Simulation summary

formula, space group, system, functional, remark, surface energy [J/m²]
tetragonal PtSmSi (112), "I41md, tetragonal", -, r²SCAN, -, 1.27
triclinic CaGe2O5 (100), -, "outermost layer O, subsurface Ca", r²SCAN, -, 1.07
tetragonal ordered Mg0.2Cd0.8O (100), "I-4, tetragonal", d_slab = 7.8 Å, r²SCAN, doubtful: it includes the strain energy of another functional's geometry, 1.64
Cs6Pb5InBr18, P-1, (011) surface, r²SCAN, -, 0.15